crystal, symmetry, theory, remark, result
green phase BaCuO₅Sm₂, -, revPBE, in its own antiferromagnetic order; 4f moments left out, magnetic moment 0.00 μB/atom
InSnSb2, Cmmm, HSE06 hybrid DFT, -, wavenumber of the lowest-lying optical phonon at the Brillouin zone centre (negative if imaginary) -123.9 cm-1
SrPd2Sb2, P4/nmm, r2SCAN meta-GGA, -, maximum phonon wavenumber 181 cm-1
TlCu2TaTe4, C2, r²SCAN+rVV10, -, E_form -0.28 eV atom⁻¹